compound	symmetry	system	functional	result
In4Pt4Ba3	Immm	(100) face, top layer In4Pt4Ba3, then In4Pt4Ba3	r²SCAN	γ_surf 0.90 J m⁻²
Ca5Ge3H	I4/mcm	-	r²SCAN	pressure derivative of the highest mode frequency 21.8 cm-1/GPa; mode gamma of the highest-energy phonon 1.11; minimum mode Grüneisen parameter for frequencies at or above 50 cm-1 0.7; bulk modulus of elasticity 45 GPa
MgZn4Te4Se	I-4	-	LDA	harmonic mean of the directional hole effective masses 0.227 mₑ
TcP3	Pnma	-	r²SCAN	cell volume per atom 15.4 Å³/atom
SnKCsS3	C2/m	-	r2SCAN+rVV10	cell volume per atom 32.4 Å³/atom
SnHgCu2Te2Se2	C2	V_Sn, under the most favorable growth conditions for the defect	r2SCAN+rVV10 with HSE06 band edges	defect formation energy at the valence band maximum (q = +2) 1.64 eV; defect formation energy at the valence band maximum (q = +1) 1.99 eV; defect formation energy at the valence band maximum (q = -2) 3.06 eV
VRh6Pt	P4/mmm	-	r²SCAN	V 3d partial density of states at the Fermi level per eV per V atom 0.76; Rh 4d partial density of states at the Fermi level per eV per Rh atom 0.99; Pt 5d partial density of states at the Fermi level per eV per Pt atom 1.15
Cu5Si	C2/m	-	vdW-DF2	ΔEf 0.09 eV per atom